Calculated properties

- Fm-3m Au(110) on Pnma MoO3(100): r2SCAN+rVV10 shortest interfacial contact distance 2.27 Å, interface dipole Δ -1.59 eV